First-principles data

We ran DFT (PBE) on β-Li3Sb ([110] axis strained uniaxially by -0.8%) and found that its energy relative to the unstrained cell is 0.213 meV/atom and its uniaxial stress, positive in tension is -0.474 GPa.

We ran GFN1-xTB (tight binding) on cubic AlP ((001)-plane biaxial strain: +2%) and found that its energy relative to the unstrained cell is 5.109 meV/atom and its mean in-plane stress, positive in tension is 1.851 GPa.

We ran MS2 on ordered Ge0.75Si0.25 (P-4m2) ([001] axis strained uniaxially by +3%) and found that its energy relative to the unstrained cell is 6.788 meV/atom and its uniaxial stress, positive in tension is 3.388 GPa.

When Ge2Si (I41/amd) ((001)-plane biaxial strain: +1%) is calculated with Tersoff (force field), the energy relative to the unstrained cell is 2.053 meV/atom and the mean in-plane stress, positive in tension is 1.497 GPa.